First-principles data

Formula, Space group, Method, Bare Drude plasma energy [eV], Energy of the lowest plasmon mode [eV], Interband transition threshold [eV], Transparency bandwidth above the plasmon resonance [eV], Solar absorptance of an opaque sample [%], Luminous transmittance T_lum for a 10 nm thin film [%]
KLi4Ag3F12, Im-3, r2SCAN, 0.13, 4.37, 2.63, 0.00, 89, 94